DFT results

Formula & Space group & Theory & Result \\
\hline
SnSi$_5$C$_6$ & No. 156 & SevenNet-l3i5 (machine-learned potential) & unit-cell volume 137.0 Å³; number of atoms in the cell 12; volume per atom 11.41 Å³ \\
ZrSiGe$_2$O$_8$ & No. 2 & PBE & unit-cell volume 121.3 Å³; number of atoms in the cell 12 \\